formula & symmetry & case & method & remark & result \\
\hline
LaTaO4 & Cmc21 & interstitial La, in the growth that favours it most & r²SCAN with HSE06 band edges & further charges may be stable; The perfect crystal gains by a distortion that a defect or a carrier set off in another calculation, so it is probably unstable at 0 K, and these numbers are for the undistorted form & formation energy with the Fermi level at midgap -0.70 eV \\
Zn5Te4S & Imm2 & - & r²SCAN+rVV10 & - & dω/dP of the highest-frequency phonon 7.4 cm-1/GPa; Gruneisen parameter of the highest phonon mode 1.37; minimum phonon Gruneisen parameter with a low-frequency cutoff of 50 cm-1 -1.6; volumetric elastic modulus 56 GPa \\
Pb2MgCdSn2Se6 & C2 & - & DFT (PBEsol) & - & V/N 25 Å3/atom \\
Y2SbTe & R-3m & - & r²SCAN+rVV10 & metallic, and in good metals electrons carry most of the heat & r²SCAN Wiedemann-Franz electronic thermal conductivity κ_el at 300 K 33 W/mK; K/G 1.70; longitudinal sound velocity 4.40 km s⁻¹; speed of sound (transverse waves) 2.53 km s⁻¹; v_m 2.81 km s⁻¹; Debye temperature 271 K; κ_ph,min 0.55 W/mK \\
SrNi4Si4 & P42/nmc & - & r2SCAN meta-GGA & - & interband imaginary permittivity ε″ at 3 eV 12; interband imaginary permittivity ε″ at 5 eV 9.8 \\
selenium(IV) oxide (SeO2) & P42/mbc & ε_biax = -3% in the (001) plane & mBJ & - & computed VBM–CBM gap 4.7 eV \\
WRh6Zn5 & Cmmm & - & r2SCAN meta-GGA & - & unscreened free-carrier plasma energy ħω_p 3.44 eV; minimum unscreened ħω_p over polarizations 3.13 eV; lowest plasmon excitation energy 14.35 eV; solar absorptance of an opaque sample 43 %; daylight transmittance of a 10 nm film 16 %; bandwidth of hyperbolic dispersion 0.00 eV \\
CaMgSe2 & R-3m & - & r2SCAN meta-GGA & - & harmonic mean of the directional hole effective masses 0.437 m0 \\
ZnNiGe2O6 & P21/c & - & r²SCAN+U shifted to the HSE06 gap & - & 589 nm refractive index for polarization 33° off the c-axis 1.87; refractive index along the b axis at 589 nm 1.89; index of refraction at 589 nm along a principal axis tilted 20° from a 1.90 \\
lithium hexafluorotantalate (LiTaF6) & P42/mcm & - & PET-MAD-S 1.6 (machine-learned potential) & - & V/N 12 Å3/atom \\
InSbO3 & R3m & at 4.5 gigapascals & HSE06+BSE & - & lowest direct exciton binding energy 0.449 eV; excitation energy of the lowest-lying bright excitonic state 4.694 eV; BSE refractive index at 589 nm 2.227 \\
CaBi2TiO6 & R3 & - & r2SCAN meta-GGA & - & electron effective mass for density of states calculations 5.3 m0; effective density of states for electrons at T = 300 K 3.1e+20 cm^-3; gap to the next-higher conduction band 0.10 eV; m_h* 6.6 m0; m_dh* 15 m0; valence band effective density of states N_v at 300 K 1.5e+21 cm^-3 \\
CaPd6Sn4 & P-6m2 & - & r2SCAN meta-GGA & - & average atomic basin volume of calcium from Bader analysis 14.5 Å3; average atomic basin volume of palladium from Bader analysis 19.8 Å3; average atomic basin volume of tin from Bader analysis 19.6 Å3 \\
SrLaON & P4/mmm & - & r2SCAN meta-GGA & has imaginary modes; without LO-TO splitting & top zone-centre optical mode 292 cm⁻¹ \\
SrHg (111) covered by Nb2AlC (0001) & - & - & r²SCAN+rVV10 & - & W_sep 2.35 J/m²; minimum atom–atom distance between film and substrate 2.79 Å; Φ(Nb2AlC) − Φ(SrHg) 1.78 eV \\
KCuPuBr5 & C2/c & - & r²SCAN+U & - & saturation magnetization 0.21 T \\